When AlMg in P4/mmm, No. 123 is calculated with r²SCAN, the net moment is 0.00 μB per formula unit.

When In₂HgGeAs₄ in Pmn2₁, No. 31 is calculated with r²SCAN, the net magnetic moment is 0.00 μB/formula unit.

When ilmenite-type LiAsO₃ is calculated with r²SCAN, the magnetic moment is 0.00 μB/formula unit.

When FeSc3N in Pm-3m is calculated with r²SCAN (remark: doubtful; another spin order may be lower), the total magnetic moment is 0.78 μB/formula unit.

We ran r²SCAN+rVV10 on In₈Sc₇CdTe₁₆ in C2/m, No. 12 and found that its total spin moment is 0.00 μB per formula unit.

When Ni2FeCl7 in P1 is calculated with r²SCAN+rVV10 (remark: the magnetic order is undecided), the total spin moment is 1.0 μB per formula unit.

We ran HSE06 on InMn₂SbO₆ in R3, No. 146 (remark: not the ground state) and found that its magnetic moment is 10.0 μB/formula unit.

When cubic RuSrO₃ is calculated with HSE03 (remark: not the ground state), the net moment is 2.00 μB per formula unit.